Computed values

tetragonal CsLiPt8Cd2In13 in P4/nmm by r2SCAN+rVV10 => density 10.40 g/cm³, energy above competing phases 18 meV/atom, cohesive energy 4.07 eV/atom, states at Fermi level 0.35 per eV per atom
HoTeI in Pmmn by r2SCAN+rVV10 => electron mass within layers 0.58 m_e, electron density of states mass 1.5 m_e, effective density of conduction states at 300 K 4.5e+19 per cm³, distance to the next conduction band 0.00 eV, hole mass 0.52 m_e, hole mass within layers 0.35 m_e
orthorhombic CaLaMn2O6 in Pmn2_1 by r2SCAN+U => electrons per atom (filled shells, O 2p) 5.0, band centre from the Fermi level (filled shells, O 2p) -3.62 eV
orthorhombic Cs4Au2PBi in Amm2 by GGA-PBEsol => calculated smallest direct gap 1.055 eV
rhombohedral YIrF6 in R-3 by r²SCAN => gap slope with pressure 8.2 meV/GPa, calculated gap slope with log volume -0.10 eV, calculated least direct gap slope with log volume -0.72 eV, hydrostatic bulk modulus 12.3 GPa
rhombohedral Ba3NiO4 in R-3c, under uniaxial strain of +1.2% in the [11-20] direction by rigid-ion Morse (force field) (remark: without LO-TO splitting) => top optical phonon 631 cm-1
triclinic ZnGaAlTe2Se2 in P1, mobile electrons by HSE06+SOC => highest power factor over relaxation time (with a coefficient of at least 100 microvolt per K, 300 K) 5.4 ×10¹⁰ W/(m K² s)
a-Ge44Si16Se40 by r2SCAN with HSE06's shift (remark: a learned potential made the glass) => refractive index at 1550 nm 3.538
amorphous 80SnO2-20HfO2 (mol%) by r2SCAN with HSE06's shift (remark: a learned potential made the glass) => calculated Tauc gap 2.763 eV, refractive index at 633 nm 2.064
tetragonal Sr3Ag2Fe2O5Se2 in I4/mmm by r²SCAN => energy above hull 0.0 meV/atom, cohesive energy 4.75 eV/atom, density 6.10 g/cm³
tetragonal SrCrNiP2 in I-4m2 by r²SCAN => volume 17.7 Å³/atom
tetragonal HfSiO4 in I4_1/amd, Zn interstitial defect by HSE => transition level above valence band (+2/0) 5.39 eV, transition level below conduction band (+2/0) 1.85 eV
trigonal AgCrSe2 in P-3m1 by r²SCAN => hole mass (in the ab plane) 0.91 m_e, hole mass (along c) 0.51 m_e
hexagonal K2Mn3V2O8(CO3) in P6_3/m, at T = 600 K by r2SCAN+U => lattice thermal conductivity (a) 1.4 W/(m K), lattice thermal conductivity (b) 1.4 W/(m K), lattice thermal conductivity (c) 1.5 W/(m K)
Na2AgNbS4 in I-42m by HSE => calculated band gap 2.25 eV
Hf2Mn3Fe in R-3m by OFR2 => density of states within about 0.2 eV of the Fermi level 0.793 states/eV per atom, spin polarisation near the Fermi level 27.04 %, largest spin moment on one atom 1.696 μB
TiPd14In in P4/mmm by r²SCAN => field gradient Vzz (Ti) -1.41 ×10²¹ V/m², field gradient's asymmetry (Ti) 0.00, quadrupole coupling size (Ti) 8.40 MHz, highest NQR line (Ti) 1.80 MHz, field gradient Vzz (In) -0.54 ×10²¹ V/m², field gradient's asymmetry (In) 0.00
orthorhombic InGa2Al2As5 in Imm2 by r2SCAN+D3(BJ)-ATM => energy of formation -0.48 eV/atom
Eu2UF8 in I4/mmm by r2SCAN+U => absorption of a small sphere in water (400 to 700 nm) 0.71 μm²/μm³, absorption of a small sphere in water (700 to 1350 nm) 0.01 μm²/μm³
orthorhombic Sb2Se3 in Fdd2 by HSE06+SOC => undoped Seebeck coefficient (300 K) -61 μV/K, undoped Seebeck coefficient (600 K) -35 μV/K, undoped Seebeck coefficient (900 K) -41 μV/K
trigonal HgB2C8N8 in P-3m1, pressure: 1.5 GPa by HSE06+D3 => volume 15.6 Å³/atom
Hg0.5Zn0.5S0.625Te0.375/Zn0.5Mg0.5Se0.8125Te0.1875 heterojunction grown on InP(001) by HSE06+SOC => electron barrier from the first layer into the second 1.054 eV, hole barrier from the first layer into the second 0.569 eV, calculated first layer's gap 0.884 eV, calculated second layer's gap 2.508 eV
tetragonal Ba3SiO5 in I4/mcm, O vacancy, 4c position, (x, y, z) = (0, 0, 0) by r2SCAN with HSE06 band edges (remark: further charges may be stable) => emission width at 300 K (hole capture at charge +1) 0.52 eV
YCuO3 in Pm-3m by TASK => calculated band gap 0.00 eV
monoclinic Tl2SnS3 in C2/m by r2SCAN+rVV10 => energy of formation -0.50 eV/atom
Ba2GaO3F in P4/nmm by r²SCAN => bulk modulus 95 GPa
monoclinic Mg2FeI6 in C2/m by r2SCAN+U+rVV10 => energy above hull 2 meV/atom, density 4.75 g/cm³, formation energy with spin-orbit coupling -0.938 eV/atom
orthorhombic Cs2CoPt2Se4 in Fmmm by r2SCAN+rVV10 => mean electron mass 2.60 m_e
ScMg0.733Al0.267 in Pm-3m, randomly mixed alloy by r²SCAN => mixing energy -14.3 meV/atom, interaction parameter -0.146 eV per shared site, density 2.64 g/cm³, volume above Vegard's law -0.5 %
HfO2 in Pca21, Si on Hf's site next to Ta on Hf's site by HSE => transition level above valence band (+2/+1) 0.83 eV, transition level below conduction band (+2/+1) 5.26 eV, transition level above valence band (+1/-1) 4.83 eV, transition level below conduction band (+1/-1) 1.26 eV, transition level above valence band (-1/-2) 5.15 eV, transition level below conduction band (-1/-2) 0.94 eV
monolayer tin disulfide stacked on monolayer bismuth telluride by r2SCAN+rVV10 => binding energy 13.2 meV/Å², spacing 3.42 Å, interface dipole 0.128 eV
orthorhombic LiGdTi2O6 in Cmc2_1 by r²SCAN => bulk modulus 141 GPa